Computed values

r²SCAN gives Au8ZnIn2 [Immm] a N(EF) of 0.28 per eV per atom.

r²SCAN predicts that Sr2ZnAsN [P21/m] has a band gap pressure coefficient of -14.6 meV/GPa, a theoretical change in band gap per unit volumetric strain of 0.81 eV, a theoretical volume deformation potential of the minimum direct band gap of -4.30 eV and a bulk modulus −V(∂P/∂V) of 55.4 GPa.

r2SCAN+U predicts that Li2Mn3CrO8 [C2/m] has an atomic volume of 10.0 Å^3/atom.

r²SCAN predicts that PdCrGeO6 [P42nm] (remark: without LO-TO splitting) has a highest optical phonon frequency at Γ of 792 cm^-1.